First-principles data

Calculations on Ag2CuFeF7 in C2/c with r2SCAN+U yield a 50 K vibrational entropy of 50 J/(mol K), a 100 K vibrational entropy of 123 J/(mol K), a 200 K vibrational entropy of 248 J/(mol K), a 298 K vibrational entropy of 339 J/(mol K), a 600 K vibrational entropy of 517 J/(mol K) and a 1000 K vibrational entropy of 654 J/(mol K). With DFT (r2SCAN), we obtain for Y4Zr3O12 in P-1 a 50 K vibrational entropy of 15 J/(mol K), a 100 K vibrational entropy of 76 J/(mol K), a 200 K vibrational entropy of 226 J/(mol K), a 298 K vibrational entropy of 359 J/(mol K), a 600 K vibrational entropy of 648 J/(mol K) and a 1000 K vibrational entropy of 882 J/(mol K). Calculations on V₆C₅ in #151 with DFT (r2SCAN) yield a 50 K vibrational entropy of 2 J/(mol K), a 100 K vibrational entropy of 19 J/(mol K), a 200 K vibrational entropy of 79 J/(mol K), a 298 K vibrational entropy of 143 J/(mol K), a 600 K vibrational entropy of 296 J/(mol K) and a 1000 K vibrational entropy of 427 J/(mol K). With r2SCAN+rVV10, we obtain for Ca₄P₂Te in #122 a 50 K vibrational entropy of 20.3 J/(mol K), a 100 K vibrational entropy of 72.8 J/(mol K), a 200 K vibrational entropy of 165.2 J/(mol K), a 298 K vibrational entropy of 228.2 J/(mol K), a 600 K vibrational entropy of 346.5 J/(mol K) and a 1000 K vibrational entropy of 434.7 J/(mol K).